Simulation summary

- Ni2MnFe [Pmmm, #47]: MACE-MPA-0 (machine-learned potential) unit cell volume 139.8 Å³, number of formula units Z 3
- CsKZnSn [Ama2, #40]: DFT-r2SCAN unit cell volume (Z = 4) 643.9 Å³
- RbBe2Br5 [C2, #5]: r2SCAN+rVV10 unit cell volume 441.6 Å³, number of formula units Z 2, volume per atom 27.60 Å³
- Li4MgZnSiGeO8 [Pm, #6]: DFT-PBEsol unit-cell volume 167.1 Å³, number of atoms in the cell 16
- MgMnTe2 [P-4m2, #115]: revPBE (remark: not the ground state) cell volume (4 atoms) 138.1 Å³
- delafossite CuAlO2 [R-3m]: PET-OMat-S (machine-learned potential) unit-cell volume (hexagonal axes) 122.4 Å³, number of atoms in the cell 12
- TlSbTe2 [R-3m, #166]: DFT-PBEsol unit cell volume (hexagonal axes, Z = 3) 392.4 Å³
- NbWPtAl3 [R3m]: DFT-r2SCAN cell volume (hexagonal axes) 271.9 Å³, number of formula units Z 3, volume per atom 15.10 Å³